Simulation summary

GGA-PBEsol predicts that InBiTe2 in R3m has a lowest zone-center optical phonon frequency (negative if imaginary) of 48.83 cm^-1, an average linear CTE at 300 K of 18.62 ppm/K, a linear thermal expansion coefficient perpendicular to the c axis at 300 K of 16.00 ppm/K, a linear thermal expansion coefficient parallel to the c axis at 300 K of 23.84 ppm/K, a mode-averaged Grüneisen parameter at T = 300 K of 1.467 and a Cp (300 K) of 101.08 J/(mol K).

GGA-PBEsol predicts that Sn2PbSiO8 in C2/m has a lowest zone-center optical phonon frequency (negative if imaginary) of 87.85 cm^-1, an average linear CTE at 300 K of 5.614 ppm/K, a mode-averaged Grüneisen parameter at T = 300 K of 1.115, a Cp (300 K) of 222.0 J/(mol K) and a S_298.15 of 212.9 J/(mol K).

GGA-PBEsol gives PtRh in Pmmn a lowest zone-center optical phonon frequency (negative if imaginary) of 99.08 cm^-1, an average linear CTE at 300 K of 7.879 ppm/K, a mode-averaged Grüneisen parameter at T = 300 K of 2.390, a Cp (300 K) of 50.62 J/(mol K) and a S_298.15 of 71.16 J/(mol K).

r²SCAN predicts that D019 YMg3 in P63/mmc has a lowest zone-center optical phonon frequency (negative if imaginary) of 65.70 cm^-1, an average linear CTE at 300 K of 15.70 ppm/K, a linear thermal expansion coefficient perpendicular to the c axis at 300 K of 14.58 ppm/K, a linear thermal expansion coefficient parallel to the c axis at 300 K of 17.95 ppm/K, a mode-averaged Grüneisen parameter at T = 300 K of 1.273 and a Cp (300 K) of 97.72 J/(mol K).

r²SCAN gives BeCuInSe3 in Cm a lowest zone-center optical phonon frequency (negative if imaginary) of 58.15 cm^-1, an average linear CTE at 300 K of 8.524 ppm/K, a mode-averaged Grüneisen parameter at T = 300 K of 0.981, a Cp (300 K) of 137.70 J/(mol K) and a S_298.15 of 203.34 J/(mol K).

GGA-PBEsol predicts that AgCuAl6 in Fm-3m has a lowest zone-center optical phonon frequency (negative if imaginary) of 71.50 cm^-1, an average linear CTE at 300 K of 23.54 ppm/K, a mode-averaged Grüneisen parameter at T = 300 K of 2.707, a Cp (300 K) of 198.00 J/(mol K) and a S_298.15 of 268.32 J/(mol K).

PET-OMAD-S (machine-learned potential) gives ordered Sn0.125Ge0.125Si0.75 in P-42m a lowest zone-center optical phonon frequency (negative if imaginary) of 72.36 cm^-1, an average linear CTE at 300 K of 2.799 ppm/K, a mode-averaged Grüneisen parameter at T = 300 K of 0.402, a Cp (300 K) of 21.18 J/(mol K) and a S_298.15 of 24.96 J/(mol K).

GGA-PBEsol predicts that InAl2P3 in Pmn2_1 has a lowest zone-center optical phonon frequency (negative if imaginary) of 59.51 cm^-1, an average linear CTE at 300 K of 3.045 ppm/K, a mode-averaged Grüneisen parameter at T = 300 K of 0.449, a Cp (300 K) of 128.16 J/(mol K) and a S_298.15 of 151.68 J/(mol K).

r²SCAN predicts that ZrS2 in Fd-3m has a lowest zone-center optical phonon frequency (negative if imaginary) of 59.72 cm^-1, an average linear CTE at 300 K of 9.957 ppm/K, a mode-averaged Grüneisen parameter at T = 300 K of 0.845, a Cp (300 K) of 68.16 J/(mol K) and a S_298.15 of 85.05 J/(mol K). As measured, ZrS2 (P-3m1) has a linear thermal expansion coefficient of 11.7 10⁻⁶/K (300 to 1273 K), a heat capacity of 68.8 J/(mol K) (298 K) and a standard entropy of 18.7 cal/(mol K) (298 K).

PET-OMAD-S (machine-learned potential) gives SrMg2O3 in Immm a lowest zone-center optical phonon frequency (negative if imaginary) of 95.71 cm^-1, an average linear CTE at 300 K of 11.17 ppm/K, a mode-averaged Grüneisen parameter at T = 300 K of 1.456, a Cp (300 K) of 120.36 J/(mol K) and a S_298.15 of 115.80 J/(mol K).

r²SCAN predicts that ordered BaS0.25Se0.75 in P4/mmm has a lowest zone-center optical phonon frequency (negative if imaginary) of 40.67 cm^-1, an average linear CTE at 300 K of 13.60 ppm/K, a linear thermal expansion coefficient perpendicular to the c axis at 300 K of 14.14 ppm/K, a linear thermal expansion coefficient parallel to the c axis at 300 K of 12.52 ppm/K, a mode-averaged Grüneisen parameter at T = 300 K of 1.447 and a Cp (300 K) of 49.62 J/(mol K).

PET-OMAD-S (machine-learned potential) predicts that Sc2GaN3 in P2_1/m has a lowest zone-center optical phonon frequency (negative if imaginary) of 98.85 cm^-1, an average linear CTE at 300 K of 10.72 ppm/K, a mode-averaged Grüneisen parameter at T = 300 K of 2.197, a Cp (300 K) of 118.14 J/(mol K) and a S_298.15 of 106.68 J/(mol K).

PET-OMAD-S (machine-learned potential) predicts that CaAg2In in Fm-3m has a lowest zone-center optical phonon frequency (negative if imaginary) of 72.54 cm^-1, an average linear CTE at 300 K of 26.48 ppm/K, a mode-averaged Grüneisen parameter at T = 300 K of 2.544, a Cp (300 K) of 102.92 J/(mol K) and a S_298.15 of 184.76 J/(mol K).

r²SCAN predicts that ordered MgS0.5Se0.5 in I-42d has a lowest zone-center optical phonon frequency (negative if imaginary) of 97.45 cm^-1, an average linear CTE at 300 K of 5.362 ppm/K, a mode-averaged Grüneisen parameter at T = 300 K of 0.584, a Cp (300 K) of 44.86 J/(mol K) and a S_298.15 of 57.00 J/(mol K).

r²SCAN predicts that In2PAs in P21/m has a lowest zone-center optical phonon frequency (negative if imaginary) of 42.36 cm^-1, an average linear CTE at 300 K of 6.570 ppm/K, a mode-averaged Grüneisen parameter at T = 300 K of 0.783, a Cp (300 K) of 93.12 J/(mol K) and a S_298.15 of 140.52 J/(mol K).

PET-OMAD-S (machine-learned potential) gives alpha-VIr a lowest zone-center optical phonon frequency (negative if imaginary) of 107.4 cm^-1, an average linear CTE at 300 K of 7.378 ppm/K, a mode-averaged Grüneisen parameter at T = 300 K of 2.154, a Cp (300 K) of 46.98 J/(mol K) and a S_298.15 of 60.70 J/(mol K).